compound, space group, functional, result
hexagonal Mo2Rh3Pt3, "P-6m2, hexagonal", r2SCAN meta-GGA, molybdenum 4d occupation number per atom 5.1; Mo 4d-band center vs. EF (occupied states) -3.45 eV; rhodium 4d occupation number per atom 8.2; Rh 4d-band center vs. EF (occupied states) -3.13 eV; platinum 5d occupation number per atom 8.8; Pt 5d-band center vs. EF (occupied states) -4.38 eV
monoclinic BaSrAg2H6, "C2/c, monoclinic", r2SCAN meta-GGA, electron effective mass m* 0.58 m₀